{"compound": "BaSn3O4", "space_group": "P-62c", "system": "hole carriers", "method": "r2SCAN with spin–orbit coupling", "thermopower S with 1e+18 carriers/cm³ at 600 K [uV/K]": 651, "thermopower S with 1e+19 carriers/cm³ at 600 K [uV/K]": 453, "thermopower S with 1e+20 carriers/cm³ at 600 K [uV/K]": 258, "thermopower S with 1e+21 carriers/cm³ at 600 K [uV/K]": 89}
{"compound": "HgCd5O6", "space_group": "C2/m", "system": "hole carriers", "method": "r2SCAN with spin–orbit coupling", "remark": "The undoped crystal's own electrons and holes change the coefficient by 10 μV/K or more up to 10²¹ per cm³ at 300 K, up to 10²¹ at 600 K and up to 10²¹ at 900 K, and the second set's often at heavier doping and lower temperature too. Those values hang on the overlap, and on giving electrons and holes the same relaxation time. r2SCAN can close a real gap", "thermopower S with 1e+18 carriers/cm³ at 600 K [uV/K]": 2, "thermopower S with 1e+19 carriers/cm³ at 600 K [uV/K]": 4, "thermopower S with 1e+20 carriers/cm³ at 600 K [uV/K]": 22, "thermopower S with 1e+21 carriers/cm³ at 600 K [uV/K]": 113}